Calculated properties

rhombohedral Cu₄HfSe₄ in #160 (temperature: 300) was studied in Boltzmann equation in PET-MAD, on a structure that the potential relaxed and DFT didn't, where its MLIP-BTE average phonon linewidth normalized by frequency at room temperature equals 8.93 %.